Simulation summary

compound	symmetry	case	theory	result
trigonal magnesium cadmium zinc telluride Mg2CdZn3Te6	#156	(0001) plane strained biaxially by +0.8%	r2SCAN	lowest optical-branch frequency at the BZ center (negative for an imaginary mode) 22.13 cm⁻¹; ε_∞ (isotropic average) 6.737; zero-frequency electronic refractive index (directional average) 2.595
triclinic Rb2U3O8(SeO3)2	#2	-	r2SCAN	theoretical band gap 2.25 eV